{"formula": "radium bismuth bromide (Ra6BiBr8)", "sg": "R-3", "xc": "r2SCAN+rVV10", "Fermi-level DOS including spin-orbit effects [per eV per atom]": 0.37}
{"formula": "SrAgZnSn2 intermetallic", "sg": "I-4m2", "xc": "r²SCAN", "4d orbital population per Ag atom (occupied states)": 9.8, "centre of gravity of the occupied Ag 4d states with respect to the Fermi energy [eV]": -5.27, "3d orbital population per Zn atom (occupied states)": 10, "centre of gravity of the occupied Zn 3d states with respect to the Fermi energy [eV]": -7.70, "5s orbital population per Sn atom (occupied states)": 1.6, "centre of gravity of the occupied Sn 5s states with respect to the Fermi energy [eV]": -7.71}
{"formula": "Zn2Si2AsP3", "sg": "C2", "case": "Al on Zn's site", "xc": "HSE", "remark": "further charges may be stable", "(+/0) donor level above the valence band [eV]": 1.86, "(+/0) donor level below the conduction band [eV]": 0.04}
{"formula": "Nb3V3Pt2 intermetallic", "sg": "Pmm2", "xc": "r²SCAN", "average Bader charge of Nb [e]": 0.74, "average Bader charge of V [e]": 0.73, "average Bader charge of Pt [e]": -2.20}
{"formula": "ScGe2NbO8", "sg": "I-4m2", "xc": "GGA-PBEsol", "volume [Å³/atom]": 11.2}
{"formula": "VGa2Al intermetallic", "sg": "I-4m2", "xc": "r²SCAN", "remark": "metallic, and in good metals electrons carry most of the heat", "Pugh's ratio B/G": 1.32, "longitudinal speed of sound [km/s]": 6.51, "transverse sound velocity [km/s]": 3.99, "average sound velocity [km/s]": 4.41, "Debye temperature (Θ_D) [K]": 540, "κ_ph,min [W m⁻¹ K⁻¹]": 1.4}
{"formula": "V4Mo3Pd intermetallic", "sg": "P4/mmm", "xc": "r²SCAN", "incompressibility [GPa]": 231}
{"formula": "scandium iron cobalt boride (ScFeCoB2)", "sg": "I-4m2", "xc": "r²SCAN", "ρλ along the worst axis [×10⁻¹⁶ Ω m²]": 13.9, "current spin polarization [%]": 47}
{"formula": "Zr2Cu4As5", "sg": "I4/mmm", "xc": "r²SCAN", "ρλ along the worst axis [×10⁻¹⁶ Ω m²]": 83.5}
{"formula": "SrZrO3", "sg": "P4/mbm", "xc": "r²SCAN", "elastic modulus c11 [GPa]": 251, "elastic modulus c12 [GPa]": 91.3, "elastic modulus c13 [GPa]": 98.1, "elastic modulus c33 [GPa]": 359, "elastic modulus c44 [GPa]": 94.7, "elastic modulus c66 [GPa]": 114}
{"formula": "bismuth indium sulfide (BiIn3S6)", "sg": "P21/m", "case": "holes", "xc": "HSE06 + spin-orbit coupling", "300 K Seebeck coefficient when doped to 1e+18 carriers per cubic centimeter [μV K⁻¹]": 599, "300 K Seebeck coefficient when doped to 1e+19 carriers per cubic centimeter [μV K⁻¹]": 400, "300 K Seebeck coefficient when doped to 1e+20 carriers per cubic centimeter [μV K⁻¹]": 202, "300 K Seebeck coefficient when doped to 1e+21 carriers per cubic centimeter [μV K⁻¹]": 33}
{"formula": "PbYb2S4", "sg": "Pnma", "xc": "HSE", "calculated energy band gap [eV]": 0.00}